{"compound": "potassium hydrosulfide", "space_group": "P21/m", "system": "-2.4% (001) biaxial strain", "method": "r2SCAN", "volume [Å^3/atom]": 22}
{"compound": "Sr4Bi2O", "space_group": "I4mm", "method": "r2SCAN+rVV10 and r2SCAN", "remark": "signs depend on the cell's orientation", "piezoelectric charge coefficient d15 [pC/N]": 0.2, "piezoelectric charge coefficient d31 [pC/N]": -14.3, "piezoelectric charge coefficient d33 [pC/N]": 59.5}